First-principles data

With HSE06, we obtain for Cu2Co3PtAl2 (space group Pmmm, no. 47) (at the lattice parameters of Ir2Co3PtAl2) a calculated band gap Eg of 0.00 eV.

With r2SCAN, we obtain for SiO2 (space group I-43m, no. 217) an electron DOS effective mass of 0.62 m_e, a conduction-band effective DOS at room temperature of 1.2e+19 per cm³, a spacing of the two lowest CBs of 2.98 eV, a mh* of 15 m_e, a m*_DOS,h of 18 m_e and a 300 K effective density of valence-band states NV of 1.9e+21 per cm³.

With MACE-MPA-0+D3(BJ) (machine-learned potential), we obtain for HfPtSSe3 (space group Pm, no. 6) a bulk modulus B of 46 GPa.

Calculations on Rb6I5 (space group C2/m, no. 12) with r2SCAN+rVV10 yield a √⟨u_a²⟩ of Rb at 298 K of 0.214 Å, a u_rms(Rb) along b at 298 K of 0.214 Å, a root-mean-square displacement of rubidium along the c axis at 298 K of 0.220 Å, a √⟨u_a²⟩ of I at 298 K of 0.205 Å, a u_rms(I) along b at 298 K of 0.205 Å and a root-mean-square displacement of iodine along the c axis at 298 K of 0.211 Å.